## Zr5Te4 (100)/GeSe (001) interface
r2SCAN+rVV10 results
remark: this method failed a lab check: work of separation
work of separation W_sep: 0.82 J m-2

## ZrTe (10-10)/La2BiO2 (101) interface
r2SCAN+rVV10 results
work of separation W_sep: 0.75 J m-2
shortest distance across the interface: 3.24 Å
ΔΦ (film relative to the substrate): 2.80 eV

## FeNi3 (110)/TaSe3 (001) interface
r2SCAN+rVV10 results
work of separation W_sep: 2.25 J m-2
shortest distance across the interface: 2.30 Å
ΔΦ (film relative to the substrate): -1.16 eV

## Ta2GaC (0001)/ZnSnF6 (01-12) interface
r2SCAN+rVV10 results
remark: this method failed a lab check: work of separation
work of separation W_sep: 2.26 J m-2